We ran LDA on rhombohedral magnesium tin nitride (R3m, No. 160) and found that its volume of the conventional unit cell (hexagonal axes, Z = 3) is 168.4 Å³.

We ran CHGNet 0.3.0 (machine-learned potential) on Mg3MnN2O (P4/mmm) and found that its unit-cell volume (Z = 1) is 78.36 Å³ and its volume per atom is 11.19 Å³.

When tetragonal HfZrSi2Se8 (I-4, No. 82) is calculated with r²SCAN, the cell volume V is 530.9 Å³ and the number of atoms in the cell is 24.

We ran r2SCAN+rVV10 on trigonal CoNiSb2 (P-3m1, No. 164) and found that its cell volume (4 atoms) is 66.44 Å³.

We ran r²SCAN on B1 ytterbium arsenide and found that its volume of the unit cell is 192.7 Å³ and its number of atoms in the cell is 8.

We ran GGA-PBEsol on rutile niobium dioxide and found that its cell volume V (6 atoms) is 69.83 Å³ and its volume per atom is 11.64 Å³.

When Ca4Zn2Al (R-3m) is calculated with GGA-PBEsol, the cell volume (hexagonal axes) is 567.2 Å³ and the number of formula units Z is 3.

We ran r²SCAN on trigonal Ag2CuSn (P3m1, No. 156) and found that its conventional cell volume (4 atoms) is 72.50 Å³.

When tetragonal LiRu3Si2 (I4/mmm, No. 139) is calculated with r²SCAN, the cell volume V is 290.6 Å³ and the number of formula units Z is 4.

When NaInTe2 (I4/mcm) is calculated with LDA, the volume of the conventional unit cell is 462.4 Å³, the number of formula units Z is 4 and the volume per atom is 28.90 Å³.

We ran Stillinger-Weber (force field) on trigonal HgZnSe2 (P3m1, No. 156) and found that its unit cell volume is 101.1 Å³, its number of formula units Z is 1 and its volume per atom is 25.27 Å³.

We ran r2SCAN+rVV10 on triclinic C15H12AuNO2 (P-1, No. 2) and found that its unit cell volume is 631.8 Å³ and its number of formula units Z is 2.

We ran GGA-PBEsol on tetragonal Zr4TiZn (P4/mmm, No. 123) and found that its unit cell volume is 119.4 Å³, its number of formula units Z is 1 and its volume per atom is 19.89 Å³.

We ran revTPSS on ordered Hf0.5Zr0.5O2 (P-4m2, No. 115) and found that its cell volume V is 66.94 Å³ and its number of atoms in the cell is 6.

When rhombohedral Pb2SnHg2S5 (R3m, No. 160) is calculated with SevenNet-l3i5 (machine-learned potential), the volume of the unit cell (hexagonal axes) is 734.0 Å³ and the number of formula units Z is 3.

When La2PdIrAl4 (Amm2) is calculated with GGA-PBEsol, the unit cell volume (16 atoms) is 326.8 Å³.